Computed values

Al2NbZr3 (P-3m1, no. 164) | r²SCAN | formation energy relative to the convex hull 28 meV per atom | cohesive energy 5.49 eV atom⁻¹ | density of states at the Fermi energy 0.71 per eV per atom | bare Sommerfeld coefficient 9.96 mJ/(mol K²) | calculated density 5.92 g/cm3